DFT results

| crystal | symmetry | functional | remark | result |
|---|---|---|---|---|
| a-Ta₇₅N₂₅ | - | r²SCAN | a learned potential made the glass; some cells are partly ordered | mass per unit volume 15.2 g/cc |
| Ba2GdO3I | P4/nmm | r2SCAN+rVV10 | - | theoretical density 6.25 g/cc; energy above the convex hull of competing phases 27 meV/atom; atomisation energy per atom 5.73 eV/atom |
| tetragonal BiSrCs | #129 | r²SCAN | - | theoretical density 4.70 g/cc; energy above the convex hull of competing phases -71 meV/atom; atomisation energy per atom 2.50 eV/atom |
| amorphous Y43Si37Al13Ti7 oxide | - | a learned potential | - | mass per unit volume 3.791 g/cc; number density (ρN) 74.825 atoms/nm³; average cation CN 5.276 |